Simulation summary

Compound; Symmetry; Functional; Electronic part of the relative permittivity after widening the bandgap to that of HSE06; Static dielectric constant ε0 with a scissor correction to the HSE06 gap
calcite LuBO3; R-3c; PBEsol, with the gap widened to HSE06's; 3.1; 12.6